* SnMoSe4 (P3m1): LDA unit cell volume (Z = 1) 134.4 Å³
* ClFSn (No. 11): rev-vdW-DF2 unit cell volume 141.1 Å³, number of formula units Z 2
* KTh2Si6 (P6/mmm): PBE unit cell volume 200.4 Å³, number of formula units Z 1
* NbO3Tl (No. 148): PBEsol unit cell volume (hexagonal axes, Z = 6) 509.7 Å³, volume per atom 16.99 Å³
* AuIn3 (No. 225): LDA unit cell volume (Z = 4) 353.3 Å³
* CoCu3F12K2 (No. 2): r2SCAN+U unit cell volume (18 atoms) 247.1 Å³, volume per atom 13.73 Å³
* RbBa4Sb3O (I4/mcm): PBE unit cell volume (Z = 4) 1366 Å³, volume per atom 37.93 Å³
* HfNSb (No. 63): r²SCAN unit cell volume 254.6 Å³, number of atoms in the cell 12, volume per atom 21.22 Å³